Q: What does DFT-LDA give for a sheet of In2O?
A: The work function is 4.40 eV.

Q: What does DFT (r2SCAN) give for the (110) surface of YB12 [Fm-3m] (ending in 5 B over 5 B)?
A: The work function is 5.36 eV.
Measurements on YB12 (Fm-3m) find a work function of 4.6 eV.

Q: What does DFT (PBEsol) give for the (110) surface plane of ordered Ta₀.₆Nb₀.₄W [P2/m] (d_slab = 9.5 Å)?
A: The work function is 4.06 eV.

Task: estimate the DFT (r2SCAN) result for the (001) surface plane of BaMg₂PtAg [I4mm] (Ba-terminated, with Pt beneath).
Answer: work function 2.21 eV

Q: What does hybrid DFT (HSE06) give for the (100) surface plane of Ag₄Cu [C2/m] (d_slab = 9.4 Å) (remark: doubtful: the k-mesh, or the interpolation on it, may be too coarse)?
A: The work function is 4.05 eV.

Q: What does DFT (PBEsol) give for the (001) surface of V8AlGe2 [C2/m] (16.8 Å film)?
A: The work function is 3.74 eV.

Task: estimate the DFT (r2SCAN) result for the (001) surface plane of FeGaAl [Pmmm] (FeGa-terminated, with Al beneath).
Answer: work function 4.78 eV

Task: estimate the DFT (r2SCAN) result for the (001) surface of MgIn [P4/mmm] (ending in half a plane of In over Mg).
Answer: work function 4.31 eV

Task: estimate the DFT (r2SCAN) result for the (111) surface plane of TaAu₁₂ [Im3̄].
Answer: work function 5.08 eV

Q: What does DFT-LDA give for the (100) surface plane of Sc₂ZrO [Cmmm] (d_slab = 7.2 Å)?
A: The work function is 3.13 eV.

Task: estimate the hybrid DFT (HSE06) result for the (100) surface plane of Co₄Ni₅ [I4/mmm] (d_slab = 7.4 Å).
Answer: work function 4.36 eV

Task: estimate the DFT (r2SCAN) result for the (001) surface plane of Zr₃NiO [Cmcm] (Zr-terminated, with ZrNi beneath).
Answer: work function 3.09 eV

Q: What does DFT (r2SCAN) give for the (010) surface plane of Y₂Sc₃Rh₂ [C2/m] (Y₂Sc₃Rh₂-terminated, with Y₂Sc₃Rh₂ beneath)?
A: The work function is 3.08 eV.

Task: estimate the DFT (r2SCAN) result for the (100) surface of Ca2Fe2Si2C [C2/m] (ending in Ca over C).
Answer: work function 2.55 eV

Q: What does DFT (r2SCAN) give for a (010)-oriented slab of V₃WRu₂ (parent-cubic {110} orientation, thickness of about 13 Å, with replacement of the outermost ruthenium by iron) (remark: doubtful: the cells may be in different spin or electronic states, so their differences needn't come from the stated change)?
A: The work function is 4.86 eV.

Q: What does r2SCAN+rVV10 give for the (101) surface plane of LaInBiAs [P2₁/m]?
A: The work function is 3.91 eV.